{"formula": "strontium palladium copper antimonide (Sr2Pd5Cu2Sb)", "sg": "P4/mbm", "xc": "DFT (r2SCAN)", "unsigned quadrupole coupling constant (QCC) of Cu [MHz]": 32.5, "highest pure quadrupole resonance frequency of copper [MHz]": 16.9, "electric field gradient Vzz at Sb [×10²¹ V/m²]": 14.5, "Sb quadrupolar asymmetry parameter ηQ": 0.00, "unsigned quadrupole coupling constant (QCC) of Sb [MHz]": 191, "highest pure quadrupole resonance frequency of antimony [MHz]": 57.2}
{"formula": "intermetallic Sr2Mg3In", "sg": "R-3m", "xc": "DFT (r2SCAN)", "unsigned quadrupole coupling constant (QCC) of Mg [MHz]": 1.33, "highest pure quadrupole resonance frequency of magnesium [MHz]": 0.383, "electric field gradient Vzz at In [×10²¹ V/m²]": 5.71, "In quadrupolar asymmetry parameter ηQ": 0.00, "unsigned quadrupole coupling constant (QCC) of In [MHz]": 107, "highest pure quadrupole resonance frequency of indium [MHz]": 17.8}
{"formula": "C11H8BrN3O", "sg": "P-1", "xc": "r2SCAN+rVV10", "unsigned quadrupole coupling constant (QCC) of Br [MHz]": 551, "highest pure quadrupole resonance frequency of bromine [MHz]": 276}
{"formula": "intermetallic Hf6CoCu", "sg": "I4/mmm", "xc": "DFT (r2SCAN)", "unsigned quadrupole coupling constant (QCC) of Cu [MHz]": 9.72, "highest pure quadrupole resonance frequency of copper [MHz]": 4.86}
{"formula": "Sr2BiF2", "sg": "I4/mmm", "xc": "DFT (r2SCAN)", "unsigned quadrupole coupling constant (QCC) of Bi [MHz]": 773, "highest pure quadrupole resonance frequency of bismuth [MHz]": 129, "electric field gradient Vzz at F [×10²¹ V/m²]": 0.87, "F quadrupolar asymmetry parameter ηQ": 0.00}
{"formula": "ZrTi2InN", "sg": "P4/mmm", "xc": "DFT (r2SCAN)", "unsigned quadrupole coupling constant (QCC) of Ti [MHz]": 46.6, "highest pure quadrupole resonance frequency of titanium [MHz]": 9.76, "electric field gradient Vzz at In [×10²¹ V/m²]": 4.58, "In quadrupolar asymmetry parameter ηQ": 0.06, "unsigned quadrupole coupling constant (QCC) of In [MHz]": 85.5, "highest pure quadrupole resonance frequency of indium [MHz]": 14.2}
{"formula": "CsRbTiSe2S", "sg": "C2/m", "xc": "r2SCAN+rVV10", "unsigned quadrupole coupling constant (QCC) of Rb [MHz]": 8.53, "highest pure quadrupole resonance frequency of rubidium [MHz]": 4.52, "electric field gradient Vzz at Ti [×10²¹ V/m²]": 5.12, "Ti quadrupolar asymmetry parameter ηQ": 0.43, "unsigned quadrupole coupling constant (QCC) of Ti [MHz]": 30.6, "highest pure quadrupole resonance frequency of titanium [MHz]": 6.43}
{"formula": "CuZnSnO4", "sg": "Imma", "xc": "r2SCAN+U", "unsigned quadrupole coupling constant (QCC) of Zn [MHz]": 1.32, "highest pure quadrupole resonance frequency of zinc [MHz]": 0.374, "electric field gradient Vzz at Sn [×10²¹ V/m²]": -4.16, "Sn quadrupolar asymmetry parameter ηQ": 0.63}
{"formula": "intermetallic LaMg2Cu", "sg": "Cmcm", "xc": "DFT (r2SCAN)", "unsigned quadrupole coupling constant (QCC) of Mg [MHz]": 2.70, "highest pure quadrupole resonance frequency of magnesium [MHz]": 0.738, "electric field gradient Vzz at Cu [×10²¹ V/m²]": 6.54, "Cu quadrupolar asymmetry parameter ηQ": 0.01, "unsigned quadrupole coupling constant (QCC) of Cu [MHz]": 34.8, "highest pure quadrupole resonance frequency of copper [MHz]": 17.4}
{"formula": "barium lanthanum aluminum oxide (BaLaAlO4)", "sg": "P2_12_12_1", "xc": "DFT (r2SCAN)", "unsigned quadrupole coupling constant (QCC) of La [MHz]": 56.3, "highest pure quadrupole resonance frequency of lanthanum [MHz]": 11.8, "electric field gradient Vzz at Al [×10²¹ V/m²]": -1.31, "Al quadrupolar asymmetry parameter ηQ": 0.95, "unsigned quadrupole coupling constant (QCC) of Al [MHz]": 4.65, "highest pure quadrupole resonance frequency of aluminum [MHz]": 1.24}
{"formula": "intermetallic Ru2PdAl3", "sg": "Cmmm", "xc": "DFT (r2SCAN)", "unsigned quadrupole coupling constant (QCC) of Pd [MHz]": 123, "highest pure quadrupole resonance frequency of palladium [MHz]": 36.7}
{"formula": "Cu1 In1 S1 Se2 Ti1", "sg": "Cmcm", "xc": "DFT (r2SCAN)", "unsigned quadrupole coupling constant (QCC) of In [MHz]": 37.2, "highest pure quadrupole resonance frequency of indium [MHz]": 6.00, "electric field gradient Vzz at Ti [×10²¹ V/m²]": -1.87, "Ti quadrupolar asymmetry parameter ηQ": 0.61, "unsigned quadrupole coupling constant (QCC) of Ti [MHz]": 11.2, "highest pure quadrupole resonance frequency of titanium [MHz]": 2.31}
{"formula": "Pt2TiGa", "sg": "Pmmn", "xc": "DFT (r2SCAN)", "unsigned quadrupole coupling constant (QCC) of Ga [MHz]": 11.2, "highest pure quadrupole resonance frequency of gallium [MHz]": 5.58}
{"formula": "intermetallic LaAu6In", "sg": "Pmm2", "xc": "DFT (r2SCAN)", "unsigned quadrupole coupling constant (QCC) of In [MHz]": 216, "highest pure quadrupole resonance frequency of indium [MHz]": 35.6}
{"formula": "C1 Ca2 Ru2 Si2", "sg": "C2/m", "xc": "DFT (r2SCAN)", "unsigned quadrupole coupling constant (QCC) of Ru [MHz]": 17.7, "highest pure quadrupole resonance frequency of ruthenium [MHz]": 4.85, "electric field gradient Vzz at Si [×10²¹ V/m²]": 3.47, "Si quadrupolar asymmetry parameter ηQ": 0.77, "electric field gradient Vzz at C [×10²¹ V/m²]": -3.43, "C quadrupolar asymmetry parameter ηQ": 0.51}
{"formula": "Fe8Co2Ge", "sg": "C2/m", "xc": "DFT (r2SCAN)", "unsigned quadrupole coupling constant (QCC) of Ge [MHz]": 21.8, "highest pure quadrupole resonance frequency of germanium [MHz]": 3.59}